First-principles data

Formula & Symmetry & Functional & 400–700 nm absorption cross section per volume of a sphere in water in the small-particle limit [μm²/μm³] & 700–1350 nm absorption cross section per volume of a sphere in water in the small-particle limit [μm²/μm³] \\
\hline
KNi$_2$In$_9$ & P6/mmm & DFT-r2SCAN & 12 & 3.0 \\